Simulation summary

DFT (r2SCAN) run on In4SbP3 [Cm] finished: unit cell volume = 447.0 Å³, number of formula units Z = 2
OFR2 run on AuAgCu2In [R3m] finished: unit cell volume (hexagonal axes) = 241.4 Å³, number of atoms in the cell = 15, volume per atom = 16.09 Å³
PET-MAD-S 1.6+D3(BJ) (machine-learned potential) run on Sn3Zr2SSe9 [P3m1] finished: unit cell volume = 384.4 Å³, number of atoms in the cell = 15
DFT (r2SCAN) run on La2PbH2 [I4/mmm] finished: unit cell volume (10 atoms) = 209.3 Å³, volume per atom = 20.93 Å³
DFT-PBEsol run on Hf2InC MAX phase [P63/mmc] finished: unit cell volume = 137.8 Å³, number of atoms in the cell = 8
HSE06+D3 run on HfSe2 [R-3m] finished: unit cell volume (hexagonal axes) = 220.0 Å³, number of atoms in the cell = 9, volume per atom = 24.45 Å³
AM05 run on Cu2HgSiS2Te2 [Fmm2] finished: unit cell volume (32 atoms) = 750.3 Å³
PET-MAD-S 1.6 (machine-learned potential) run on cubic lead zirconium oxide [Pm-3m] finished: unit cell volume = 71.82 Å³, number of atoms in the cell = 5
r2SCAN+rVV10 run on Hf3ZrO8 [P-1] finished: unit cell volume = 275.5 Å³, number of formula units Z = 2
r2SCAN+rVV10 run on KYSe2 [R-3m] finished: unit cell volume (hexagonal axes, 12 atoms) = 342.7 Å³
WC run on WMoCSi [P3m1] finished: unit cell volume = 49.82 Å³, number of atoms in the cell = 4, volume per atom = 12.46 Å³
r2SCAN+rVV10 run on Bi3ScSe6 [P21/m] finished: unit cell volume = 546.0 Å³, number of atoms in the cell = 20